DFT results

When Ga2SbCl (P-6m2) is calculated with rev-vdW-DF2, the conventional cell volume (8 atoms) is 227.4 Å³ and the volume per atom is 28.43 Å³.